Calculated properties

Crystal  Space group  Method  Result
Ra2YbNbO6  Fm-3m  r2SCAN meta-GGA  n-type DOS effective mass 7.6 m_0; effective density of states for electrons at room temperature 5.3e+20 cm^-3; E(next same-spin CB) − E(lowest CB) 2.30 eV; separation between E_c↑ and E_c↓ 2.26 eV; effective mass of a hole (m*_h) 2.8 m_0; density-of-states mass m_d* for holes 3.0 m_0
Ca2Zn3  P-3m1  r2SCAN meta-GGA  crystallographic density D_x 3.545 g/cm³; mean distance to the closest neighbouring atom 2.752 Å; cell parameter a 4.249 Å; unit-cell edge length c 8.277 Å; mean Ca-site bond distance (CN = 7) 3.268 Å
Li3NiFe3O8  R-3m  r²SCAN+U  per-atom electron population of the occupied Ni(3d) states 8.0; occupied Ni 3d band center relative to the valence band maximum -4.10 eV; per-atom electron population of the occupied Fe(3d) states 5.7; occupied Fe 3d band center relative to the valence band maximum -5.87 eV; per-atom electron population of the occupied O(2p) states 5.1; occupied O 2p band center relative to the valence band maximum -2.99 eV
Ca2Au3Al4Si2  Cmmm  r2SCAN meta-GGA  imaginary part of the interband dielectric function at 0.5 eV 45; imaginary part of the interband dielectric function at 0.75 eV 28; imaginary part of the interband dielectric function at 1 eV 23; imaginary part of the interband dielectric function at 1.25 eV 19; imaginary part of the interband dielectric function at 1.5 eV 13; imaginary part of the interband dielectric function at 2 eV 10
SrCuTeF  P4/nmm  r2SCAN meta-GGA  crystallographic density D_x 5.98 g/cm³; energy above the convex hull of competing phases 11 meV/atom; cohesive energy 4.33 eV/atom
MgZnO2  I-42d  HSE06 hybrid DFT  high-frequency dielectric constant 3.20; refractive index 1.79; linear birefringence 0.010; electronic zero-frequency reflectivity R(0) 0.080; high-frequency polarizability α_∞ 4.77 Å³ per formula unit
LaI2Br  Cmcm  r²SCAN+rVV10  theoretical direct band gap with SOC 2.61 eV
CsIF2  P63/mmc  WC  theoretical smallest valence-to-conduction band gap at the same k-point 2.442 eV